Q: What does r2SCAN+rVV10 give for AsHfPS2 (#160)?
A: The density ρ is 4.98 g/cm3, the energy relative to competing phases is 53 meV per atom and the cohesive energy per atom is 4.92 eV atom⁻¹.